Calculated properties

- Sc3GaAl3Ge2 (space group P-62m): DFT-PBEsol unit cell volume (Z = 1) 157.1 Å³, volume per atom 17.46 Å³
- intermetallic Rh$_2$Ni$_4$In$_7$Sn (space group Pm): PET-OMat-S (machine-learned potential) unit cell volume 274.3 Å³, number of atoms in the cell 14
- SnSiO$_4$ (space group I4$_1$md): DFT-PBEsol unit cell volume (24 atoms) 240.9 Å³
- strontium bismuth niobium oxide Sr$_2$BiNbO$_6$ (space group Pmm2): rVV10 unit cell volume 171.4 Å³, number of atoms in the cell 10
- intermetallic MgSr (space group Pm$\bar{3}$m): TPSS unit cell volume (2 atoms) 72.75 Å³, volume per atom 36.37 Å³
- Ca$_3$Ag$_2$AsP$_3$ (space group Cm): DFT-HSE06 unit cell volume (Z = 2) 392.6 Å³, volume per atom 21.81 Å³
- CuMoO$_4$-III: DFT-r2SCAN (remark: not the ground state) unit cell volume 133.4 Å³, number of formula units Z 2
- strontium aluminum silicide SrAl$_{47}$Si$_{16}$ (space group I4/mmm): DFT-r2SCAN unit cell volume 2016 Å³, number of atoms in the cell 128
- LaYCo (space group Immm): PET-OMat-S (machine-learned potential) unit cell volume (Z = 4) 314.6 Å³
- Cu$_2$AgC$_3$N$_3$S$_3$ (space group Cm): DFT-PBEsol unit cell volume 434.3 Å³, number of atoms in the cell 24
- strontium lead bromide SrPbBr$_4$ (space group C2/m): rVV10 unit cell volume (Z = 2) 430.6 Å³
- intermetallic NiCuZnGa (space group F$\bar{4}$3m): DFT-r2SCAN unit cell volume (Z = 4) 195.2 Å³, volume per atom 12.20 Å³
- intermetallic Ta$_2$Ru$_6$Al$_3$Zn (space group I4mm): DFT-PBEsol unit cell volume 336.6 Å³, number of atoms in the cell 24, volume per atom 14.03 Å³
- niobium copper indium carbide Nb$_4$CuInC$_2$ (space group P$\bar{6}$m2): DFT-r2SCAN unit cell volume 118.7 Å³, number of atoms in the cell 8
- MoPd3Pt4 (space group I4/mmm): DFT-r2SCAN unit cell volume 241.8 Å³, number of atoms in the cell 16, volume per atom 15.11 Å³
- SrPbZrRuO6 (space group I-4): MACE-MPA-0 (machine-learned potential) unit cell volume (Z = 2) 272.3 Å³